Formula, Symmetry, System, Theory, Result
K2NaMoF6, Fm-3m, "(210) surface, ending in half a plane of K2F2 over NaMoF4", r2SCAN+U, bulk CBM minus lowest unoccupied surface-state energy 1.82 eV; isotropic surface stress f (tensile positive) 0.3 N/m
AuNbSbTe4, "C2/m, No. 12", -, r2SCAN+rVV10, density 7.53 g/cm³; E_hull (compound itself excluded from the hull) 56 meV/atom; crystal binding energy relative to isolated atoms 3.59 eV per atom; electronic density of states at the Fermi level N(E_F) 0.30 per eV per atom
K3AuGe4, Pmmn, -, DFT-r2SCAN, computed smallest same-k valence-to-conduction gap with SOC 1.01 eV
Hf4ZnGeC2, "P-6m2, No. 187", -, DFT-HSE06, mean density of states in a window of roughly ±0.4 eV centred on E_F 0.297 states/eV per atom
Ti6Fe7Al16, "Fm-3m, No. 225", -, DFT-r2SCAN, Bader partial charge averaged over Ti sites 1.14 e; Bader partial charge averaged over Fe sites -3.15 e; Bader partial charge averaged over Al sites 0.95 e
Al4As3Sb, Pmm2, -, PET-OMAD-S+D3(BJ) (machine-learned potential), incompressibility 67 GPa
CuHgZnGaTe4, "I-4, No. 82", temperature: 300, "Boltzmann equation in PET-MAD, on a structure that the potential relaxed and DFT didn't", "wave-like tunneling fraction of κ_L at 300 K from the Boltzmann transport equation with a machine learning potential 2.24 %; τ_4ph⁻¹/τ_tot⁻¹ for heat-carrying phonons at T = 300 K (machine-learned potential, Boltzmann equation) 15.3 %; Λ at κ_cum/κ_L = 0.5 (MLP-based phonon BTE, 300 K) 110.9 nm; a-axis lattice thermal conductivity at 300 K (BTE, machine-learned potential) 3.08 W/m-K; b-axis lattice thermal conductivity at 300 K (machine-learned interatomic potential, phonon BTE) 3.08 W/m-K; lattice thermal conductivity κ_L in the c direction at 300 K from the phonon BTE with a machine learning interatomic potential 2.77 W/m-K"
CdInAlTe4, "I-4, No. 82", -, PET-MAD-S 1.6 (machine-learned potential), ΔE_f -0.6 eV per atom